Simulation summary

| formula | space group | system | measured | method | remark | result |
|---|---|---|---|---|---|---|
| cubic caesium perchlorate | - | - | - | HSE06 hybrid DFT | - | calculated VBM–CBM gap 7.39 eV |
| Eu2ZnCoO2Se2 | P3m1 | - | - | r2SCAN meta-GGA | - | net spin moment 1.38 Bohr magnetons per atom |
| angelellite (Fe₄O₃(AsO₄)₂) | - | (102̄) slab, terminated by O over O and O, from the bulk band edges | - | r²SCAN+U | - | surface IP 7.42 eV |
| BaCu₄F₁₂ | Im3̄m, No. 229 | - | - | r2SCAN meta-GGA | - | mean Bader atomic volume of barium 19.8 Å3; mean Bader atomic volume of copper 7.7 Å3; mean Bader atomic volume of fluorine 14.0 Å3 |
| TaNbGe₄ | C2/m, No. 12 | - | - | r2SCAN meta-GGA | - | Bader partial charge averaged over Ta sites 0.99 e; Bader partial charge averaged over Nb sites 0.96 e; Bader partial charge averaged over Ge sites -0.49 e |
| URu₃B₂ | P6/mmm, No. 191 | - | - | r2SCAN meta-GGA | - | uranium 6d occupation number per atom 2.7; uranium 6d band centre (filled states only, Fermi level at zero) -2.84 eV; uranium 5f occupation number per atom 2.8; uranium 5f band centre (filled states only, Fermi level at zero) -1.25 eV; ruthenium 4d occupation number per atom 7.1; ruthenium 4d band centre (filled states only, Fermi level at zero) -2.97 eV |
| tungsten hemiboride | I4/mcm, No. 140 | - | - | r2SCAN meta-GGA | - | Bader partial charge averaged over W sites 0.53 e; Bader partial charge averaged over B sites -1.06 e |
| kesterite CZGeS | - | Sb_Ge defect | - | r²SCAN with HSE06 band edges | - | unpaired electron number in the q = +1 state 0.00; unpaired electron number in the q = 0 state 1; unpaired electron number in the q = -1 state 0.00 |
| Zr₂TiN | Immm, No. 71 | double counting: fixed, bands: r2scan, kelvin: 600 | - | r²SCAN+DMFT at 600 K with a fixed double counting | - | magnetic-ion character at the poorer band edge in DMFT, set to 0 if gapless or if a wide band determines the gap 0.00 % |
| SrNb₂Si₂C | P4/mmm, No. 123 | - | - | DFT (PBEsol) | - | product of resistivity and electron mean free path in the ab plane 17.64 10⁻¹⁶ Ω m²; c-axis resistivity–mean free path product 36.47 10⁻¹⁶ Ω m²; Poisson's ratio (Hill) 0.248; polycrystalline P-wave velocity 6.798 km/s; transverse elastic wave velocity in the polycrystal 3.936 km/s; θ_D^el 499.9 K |
| SrRuO3 | Pnma | dilute La solute | - | r2SCAN meta-GGA | it replaces Sr | E_sol at the solubility limit 0.08 eV; misfit volume ΔV 1.8 Å³ per solute atom |
| AgMn₄O₈ | C2/m, No. 12 | - | - | r²SCAN+U | - | D(E_F) 0.20 per eV per atom |
| CaAgZnSi₂ | I4̄m2, No. 119 | - | - | HSEsol | - | calculated VBM–CBM gap 0.00 eV |
| cubic BaMoO₃ | - | -1% uniaxial strain along [111] | - | HSE06 hybrid DFT | without LO-TO splitting | highest phonon wavenumber at q = 0 (without LO–TO splitting) 551 cm⁻¹ |
| perovskite calcium zirconium sulfide | - | - | - | r2SCAN meta-GGA | - | C44 26.9 GPa; C55 47.5 GPa; C66 45.5 GPa |
| SrSn₂Se₄ | Pnma, No. 62 | - | - | r²SCAN+rVV10 shifted to the HSE06 gap | - | refractive index n_a at 589 nm 2.99; b-axis refractive index at 589 nm 2.91; c-axis refractive index at 589 nm 3.32 |
| SrMg₁₁ | I4₁/amd, No. 141 | - | - | r2SCAN meta-GGA | - | reflectance at 450 nm 85 %; reflectance at 550 nm 84 %; reflectance at 633 nm 84 %; reflectance at 650 nm 84 % |
| Mg2NbNi3Sb3 | Cc | - | - | r2SCAN meta-GGA | - | bulk modulus B_0 111 GPa |
| La2MnPd4As3 | P-4m2 | - | - | r2SCAN meta-GGA | - | palladium 4d occupation number per atom 9.3; palladium 4d band centre (filled states only, Fermi level at zero) -3.53 eV; arsenic 4s occupation number per atom 1.6; arsenic 4s band centre (filled states only, Fermi level at zero) -11.67 eV; arsenic 4p occupation number per atom 3.7; arsenic 4p band centre (filled states only, Fermi level at zero) -3.74 eV |
| SrWN₃ | P1, No. 1 | - | - | r2SCAN meta-GGA | - | modulus of rigidity 60.3 GPa; Young's modulus 154 GPa; Poisson's ratio (μ) 0.28; calculated density 7.25 g/cc; inverse volume compressibility 103 GPa; elastic anisotropy (universal index) 1.1 |
| Al₄SnO₇ | Pmn2₁, No. 31 | Sn_Al defect, site 4b at 0.24 0.67 0.01, in the growth that favours it most | - | r²SCAN with HSE06 band edges | - | defect formation energy of the +1 charge state for E_F at the valence band edge -0.79 eV; defect formation energy of the 0 charge state for E_F at the valence band edge 1.97 eV; defect formation energy of the -1 charge state for E_F at the valence band edge 4.48 eV |
| Al₂SnTe | I4̄2d, No. 122 | (101) slab, terminated by a half-occupied layer of Al over Te | - | r²SCAN+rVV10 | - | occupied surface-state level above the bulk VBM 0.34 eV; depth of empty surface states below the conduction band minimum 0.52 eV; isotropic part of the surface stress tensor (positive for tension) 1.5 N/m |
| tetragonal InGaAs₂(100) [zincblende (110)] grown on rhombohedral RbLuS₂(101̄4) | - | - | - | r²SCAN+rVV10 with HSE06 band edges | - | VBM of InGaAs₂ relative to RbLuS₂ 1.42 eV; CBM of InGaAs₂ relative to RbLuS₂ -1.25 eV |
| Cd4ZnSTe4 | R3m | - | - | PET-OMAD-S (machine-learned potential) | - | second-order elastic constant C44 13.63 GPa; Poisson's ratio (Hill) 0.340; polycrystalline P-wave velocity 3.377 km/s; transverse elastic wave velocity in the polycrystal 1.662 km/s; θ_D^el 177.0 K |
| TaWSi₄ | P4/mmm, No. 123 | (101) slab, 12.0 Å film | - | r²SCAN+SOC | - | DOS near E_F (about ±0.2 eV) 0.402 states/eV per atom |
| stack of two Ta₂AgS₄ monolayers | - | - | - | r²SCAN+rVV10 | this method failed a lab check: work of separation | reversible work of separation per unit interface area 0.402 J/m² |
| Al₄P₃As | P4̄m2, No. 115 | +1.6% uniaxial strain along [100], other dimensions held | - | revTPSS | - | E(ε) − E(0) 2.499 meV per atom; stress along the uniaxial loading direction (positive for tension) 2.369 GPa |
| ScCu₄Ga | Cmmm, No. 65 | - | - | r2SCAN meta-GGA | - | total EPC strength λ 0.417; average distance an electron travels between collisions at 300 K 7.139 nm |
| Sr₂RhZnN | P4/mmm, No. 123 | - | - | r2SCAN meta-GGA | - | shortest Rh–N distance 1.90 angstrom; shortest Sr–N distance 2.69 angstrom; shortest Sr–Zn distance 3.29 angstrom |
| Au₂InAlS₂Se₂ | P1, No. 1 | - | - | TM | - | calculated E_g^dir 2.031 eV |
| CsMnPuI₆ | P312, No. 149 | - | - | r²SCAN+U+rVV10 | - | electron effective mass m_n* (density of states) 21 m_0; effective density of states at the conduction band edge at 300 K 2.4e+21 per cm³; energy separation to the next conduction band of the same spin 0.00 eV; density-of-states mass m_d* for holes 18 m_0; hole effective density of states (Nv) at 300 K 2e+21 per cm³; energy separation to the next valence band of the same spin 0.14 eV |
| P₄O₃S₆ | P2₁/m, No. 11 | - | density 2.13 g/cm³ (monoclinic) | r²SCAN+rVV10 | - | distance to the convex hull 12 meV per atom; cohesive energy 4.00 eV/atom; calculated density 2.22 g/cc |